When Ge2Se3 (#166) is calculated with HSE06 with spin-orbit coupling, the signed inversion gap at the HSE06 level (positive if normal, negative if inverted) is -0.08 eV, the energy gap E_g from HSE06 with spin-orbit interaction is 0.00 eV and the HSE06 topological band gap is 0.00 eV.